[r²SCAN] gupeiite (triiron silicide), (110) surface: work function φ = 4.73 eV
[r²SCAN] ScTi2B6 (space group P6/mmm): L* value = 77, CIELAB a* = -3, b* = 3, CIE 1976 a,b chroma = 4
[PBEsol] Cr3Ga (space group Fm-3m): average DOS within approximately ±0.2 eV of the Fermi level = 0.511 states/eV per atom, average Fermi velocity = 2.172 10⁵ m/s, spin polarization P close to the Fermi level = -8.43 %, maximum atom-resolved spin moment = 1.932 μB
[HSE06] Zr4SiC2P(11-20) (space group P-6m2), 8.4 Å thick (remark: doubtful: it includes the strain energy of another functional's geometry): γ_surf = 2.05 J m⁻²
[r²SCAN] Sr3Ni2Rh7 (space group R-3m): atomic volume = 17.6 Å³ per atom
[r²SCAN] YCuAl (space group P-62m), (10-10) surface, ending in Y over Cu: out-of-plane displacement of outer yttrium atoms (positive away from the slab centre) = -0.13 angstrom
[PBEsol] Hf2Cr3Mn (space group R-3m), uniaxial ε_[11-20] = +3.6%, ε⊥ = 0 (remark: without LO-TO splitting): top zone-centre optical mode = 334 cm⁻¹
[r2SCAN+rVV10] tetragonal Ni3P (110) grown on cubic AlP (110): smallest cross-interface atomic separation = 2.18 angstrom, dipole potential step across the interface = 0.00 eV
[r²SCAN] RaBa3Al8O16 (space group P-31m): net magnetization = 0.00 Bohr magnetons per atom
[Boltzmann equation in r2SCAN] Cu2TeSe3 (space group Cc): relative coherence contribution to the lattice thermal conductivity at 300 K (BTE, r2SCAN) = 18.56 %, κph anisotropy ratio (max/min, 300 K, r2SCAN-BTE) = 1.37, smallest eigenvalue of the κL tensor at 300 K (r2SCAN-BTE) = 0.82 W m-1 K-1, mean relative spectral width of the phonon modes at 300 K from Boltzmann transport theory at the r²SCAN level = 7.95 %, r²SCAN-calculated mean κph at 300 K = 0.921 W m-1 K-1
[HSE06+BSE] germanium selenide (space group R-3m), ultrathin sheet, 3 layers thick: binding energy Eb of the lowest-energy direct exciton = 0.254 eV, EX (lowest bright state) = 0.921 eV
[r2SCAN+rVV10] Y5AuSb2 (space group Pnma): Sb-site Vzz = -5.17 ×10²¹ V/m², EFG asymmetry parameter η at the Sb site = 0.91, absolute value of the nuclear quadrupole coupling constant of antimony = 67.9 MHz, frequency of the uppermost Sb NQR line = 18.2 MHz
[r2SCAN+U] ZnIn2VO6 (space group P1): net magnetization = 0.10 Bohr magnetons per atom
[r2SCAN+rVV10] CsLuSe2 (space group R-3m), evaluated at temperature T = 300 K: lattice contribution to the thermal conductivity along a within one grain of size 100 nm = 2.4 W m-1 K-1, lattice thermal conductivity along the b axis within a single 100 nm grain = 2.4 W m-1 K-1, lattice thermal conductivity along the c axis within a single 100 nm grain = 1.7 W m-1 K-1
[HSE06] CrB-type yttrium monosilicide, uniaxial ε_[010] = -4.5%, ε⊥ = 0 (remark: without LO-TO splitting): top zone-centre optical mode = 380 cm⁻¹
[HSE06 with spin–orbit coupling] AgCuGa2Te2Se2 (space group C2): electrical conductivity per relaxation time σ/τ of the undoped material in its most conductive direction at 600 K = 9.2e-05 ×10¹⁸ per Ω m s, electrical conductivity per relaxation time σ/τ of the undoped material in its most conductive direction at 900 K = 0.0057 ×10¹⁸ per Ω m s, electrical conductivity divided by relaxation time (undoped, second-best conducting axis, 600 K) = 8.3e-05 ×10¹⁸ per Ω m s, electrical conductivity divided by relaxation time (undoped, second-best conducting axis, 900 K) = 0.0052 ×10¹⁸ per Ω m s, undoped σ/τ along the least conducting axis at 600 K = 7.4e-05 ×10¹⁸ per Ω m s, undoped σ/τ along the least conducting axis at 900 K = 0.0047 ×10¹⁸ per Ω m s